Computed values

Task: estimate the r²SCAN+D3(BJ) result for Sb<sub>2</sub>S<sub>2</sub>Se (R-3m, rhombohedral) (under biaxial strain of -0.75% in the (0001) plane).
Answer: ⟨σ<sub>∥</sub>⟩ (tension positive) -0.816 GPa